As2Ge4Te7 (R-3m, #166)
functional: DFT-HSE06
theoretical least direct gap: 0.43 eV
theoretical band gap with spin-orbit coupling: 0.18 eV
theoretical least direct gap with spin-orbit coupling: 0.18 eV

Ag3AuTi4Zr4 (I4mm, #107)
functional: rVV10
volume: 20 Å³/atom

Ag2MgSnS4 (I-4), Li on Mg's site
functional: r2SCAN with HSE06 band edges
transition level above valence band (0/-1): 0.10 eV
transition level below conduction band (0/-1): 1.82 eV

InAl3As4 (P-43m), As on In's site
functional: DD-RSH-CAM
zero phonon line (hole capture at charge 0): 1.23 eV
relaxation energy (hole capture at charge 0): 0.15 eV
mean phonon energy (hole capture at charge 0): 35 meV
lower bound on the Huang Rhys factor (hole capture at charge 0): 4.3
classical barrier to nonradiative capture (hole capture at charge 0): 1.92 eV
emission peak if radiative (hole capture at charge 0): 1.08 eV